Q: What does r2SCAN+rVV10 give for amorphous 59Ta2O5-41Nb2O5 (mol%) (remark: a learned potential made the glass)?
A: The phonon entropy Sph (T = 300 K) is 2.44 k_B per atom and the zero-point vibrational energy is 71.4 meV per atom.